According to r²SCAN, scheelite-type LiBiF4 has a mean phonon frequency (Li) of 394 cm-1, a mean phonon frequency (Bi) of 106 cm-1 and a mean phonon frequency (F) of 242 cm-1.
According to r²SCAN, orthorhombic Ca3VN3 in Cmcm, #63 has a mean phonon frequency (Ca) of 210 cm-1, a mean phonon frequency (V) of 334 cm-1 and a mean phonon frequency (N) of 429 cm-1.
At the r2SCAN+rVV10 level, NiN2Se2 in C2/m shows a mean phonon frequency of 300 cm-1, a Debye temperature of the mean phonon frequency of 575 K, a widest phonon gap of 2086 cm-1, a zero point energy of 55.7 meV/atom and an isochoric specific heat at 298 K of 0.450 J/(g K).
According to r²SCAN, GdScSi in I4/mmm has a mean phonon frequency (Gd) of 95 cm-1, a mean phonon frequency (Sc) of 181 cm-1 and a mean phonon frequency (Si) of 238 cm-1.
According to r²SCAN, tetragonal Ti8AlC4 in I4/m, #87 has a mean phonon frequency (Ti) of 264 cm-1, a mean phonon frequency (Al) of 212 cm-1 and a mean phonon frequency (C) of 588 cm-1.
At the r²SCAN level, Cs2TiGe3O9 in P63/m shows a mean phonon frequency (Cs) of 69 cm-1, a mean phonon frequency (Ti) of 307 cm-1, a mean phonon frequency (Ge) of 298 cm-1 and a mean phonon frequency (O) of 444 cm-1.
At the r²SCAN level, hexagonal Na6BeS4 in P6_3mc, #186 shows a mean phonon frequency (Na) of 168 cm-1, a mean phonon frequency (Be) of 419 cm-1 and a mean phonon frequency (S) of 205 cm-1.
At the r2SCAN+U level, orthorhombic TbVO3 in Pnma, #62 shows a mean phonon frequency (Tb) of 135 cm-1, a mean phonon frequency (V) of 312 cm-1 and a mean phonon frequency (O) of 436 cm-1.
At the r2SCAN+rVV10 level, Ga5P3Te3 in Pmm2 shows a mean phonon frequency of 191 cm-1, a Debye temperature of the mean phonon frequency of 367 K, a widest phonon gap of 77 cm-1, a zero point energy of 35.6 meV/atom and an isochoric specific heat at 298 K of 0.305 J/(g K).
According to r²SCAN, LiSr2ReO6 in I4/m has a mean phonon frequency (Li) of 344 cm-1, a mean phonon frequency (Sr) of 122 cm-1, a mean phonon frequency (Re) of 196 cm-1 and a mean phonon frequency (O) of 422 cm-1.
According to r²SCAN, monoclinic GaCrS3 in C2/c, #15 has a mean phonon frequency (Ga) of 181 cm-1, a mean phonon frequency (Cr) of 233 cm-1 and a mean phonon frequency (S) of 267 cm-1.
According to r²SCAN, trigonal Ti3O in P312, #149 has a mean phonon frequency (Ti) of 245 cm-1 and a mean phonon frequency (O) of 433 cm-1.
At the r²SCAN level, monoclinic Er(SeO3)F in P2_1/c, #14 shows a mean phonon frequency (Er) of 134 cm-1, a mean phonon frequency (Se) of 266 cm-1, a mean phonon frequency (O) of 434 cm-1 and a mean phonon frequency (F) of 305 cm-1.
At the r2SCAN+rVV10 level, tetragonal Sr3CaS4 in P4/mmm, #123 shows a mean phonon frequency (Sr) of 128 cm-1, a mean phonon frequency (Ca) of 161 cm-1 and a mean phonon frequency (S) of 206 cm-1.
According to r²SCAN, Cs2LiAl3F12 in R-3m has a mean phonon frequency (Cs) of 57 cm-1, a mean phonon frequency (Li) of 316 cm-1, a mean phonon frequency (Al) of 463 cm-1 and a mean phonon frequency (F) of 328 cm-1.
At the r²SCAN level, rhombohedral sodium metathioborate in R-3c, #167 shows a mean phonon frequency (Na) of 115 cm-1, a mean phonon frequency (B) of 646 cm-1 and a mean phonon frequency (S) of 249 cm-1.
At the r²SCAN level, K2ZrO3 in Pnma shows a mean phonon frequency (K) of 129 cm-1, a mean phonon frequency (Zr) of 241 cm-1 and a mean phonon frequency (O) of 375 cm-1.
At the r2SCAN+rVV10 level, TeS2 in C2 shows a mean phonon frequency (Te) of 94 cm-1 and a mean phonon frequency (S) of 222 cm-1.
At the r²SCAN level, monoclinic La(SeO4)F in C2/m, #12 shows a mean phonon frequency (La) of 136 cm-1, a mean phonon frequency (Se) of 344 cm-1, a mean phonon frequency (O) of 429 cm-1 and a mean phonon frequency (F) of 243 cm-1.
At the r²SCAN level, trigonal CaLaAgF6 in P3, #143 shows a mean phonon frequency (Ag) of 76 cm-1, a mean phonon frequency (Ca) of 206 cm-1, a mean phonon frequency (La) of 150 cm-1 and a mean phonon frequency (F) of 257 cm-1.
At the r2SCAN+rVV10 level, orthorhombic CaLaAgTe2Se in Cmcm, #63 shows a mean phonon frequency (Ag) of 86 cm-1, a mean phonon frequency (Ca) of 116 cm-1, a mean phonon frequency (La) of 105 cm-1, a mean phonon frequency (Te) of 97 cm-1 and a mean phonon frequency (Se) of 127 cm-1.
According to r²SCAN, RbB3N2H12 in P21/c has a mean phonon frequency (Rb) of 66 cm-1, a mean phonon frequency (B) of 665 cm-1, a mean phonon frequency (N) of 679 cm-1 and a mean phonon frequency (H) of 1500 cm-1.
At the r²SCAN level, normal spinel dimagnesium titanate shows a mean phonon frequency (Mg) of 339 cm-1, a mean phonon frequency (Ti) of 373 cm-1 and a mean phonon frequency (O) of 455 cm-1.
At the r²SCAN level, rhombohedral PdPtF6 in R-3, #148 shows a mean phonon frequency (Pd) of 162 cm-1, a mean phonon frequency (Pt) of 195 cm-1 and a mean phonon frequency (F) of 331 cm-1.
At the r²SCAN level, BaRuIrO6 in P312 shows a mean phonon frequency (Ba) of 86 cm-1, a mean phonon frequency (Ru) of 264 cm-1, a mean phonon frequency (Ir) of 192 cm-1 and a mean phonon frequency (O) of 436 cm-1.
According to r²SCAN, monoclinic Ni3Te2 in P2_1/m, #11 has a mean phonon frequency (Ni) of 156 cm-1 and a mean phonon frequency (Te) of 126 cm-1.
At the r²SCAN level, wurtz-stannite Cu2FeSiS4 shows a mean phonon frequency (Cu) of 121 cm-1, a mean phonon frequency (Fe) of 168 cm-1, a mean phonon frequency (Si) of 376 cm-1 and a mean phonon frequency (S) of 282 cm-1.
According to r²SCAN, ScAlIrO6 in P-31c has a mean phonon frequency (Sc) of 236 cm-1, a mean phonon frequency (Al) of 400 cm-1, a mean phonon frequency (Ir) of 208 cm-1 and a mean phonon frequency (O) of 479 cm-1.
At the r2SCAN+U level, rhombohedral Sr6InCr(BO3)6 in R-3, #148 shows a mean phonon frequency (Sr) of 139 cm-1, a mean phonon frequency (In) of 170 cm-1, a mean phonon frequency (Cr) of 326 cm-1, a mean phonon frequency (B) of 898 cm-1 and a mean phonon frequency (O) of 478 cm-1.
At the r2SCAN+rVV10 level, K2LiInBi2 in Ibam shows a mean phonon frequency (K) of 102 cm-1, a mean phonon frequency (Li) of 251 cm-1, a mean phonon frequency (In) of 104 cm-1 and a mean phonon frequency (Bi) of 66 cm-1.
At the r2SCAN+U level, cubic perovskite rubidium cobalt trifluoride shows a mean phonon frequency (Rb) of 103 cm-1, a mean phonon frequency (Co) of 218 cm-1 and a mean phonon frequency (F) of 254 cm-1.
At the r²SCAN level, orthorhombic Na3Ca2BiO6 in Fddd, #70 shows a mean phonon frequency (Na) of 194 cm-1, a mean phonon frequency (Ca) of 241 cm-1, a mean phonon frequency (Bi) of 154 cm-1 and a mean phonon frequency (O) of 374 cm-1.